DFT results

Task: estimate the r2SCAN+rVV10 with HSE06 band edges result for the hydrogen interstitial (H$_{i}$) in MgZn$_2$Te$_3$ (magnesium zinc telluride) (space group Cc, #9) (growth conditions giving the lowest defect formation energy).
Answer: defect formation energy at mid-gap 1.81 eV